Calculated properties

* LuAM (Lu₄Al₂O₉): DFT (r2SCAN) stabilization energy due to electron self-trapping 0.26 eV, self-trapped electron level depth 1.94 eV, Lu-centered electron polaron level depth 1.94 eV
* orthorhombic BiVO₄: DFT (r2SCAN) stabilization energy due to electron self-trapping 0.61 eV, self-trapped electron level depth 1.55 eV, V-centered electron polaron level depth 1.55 eV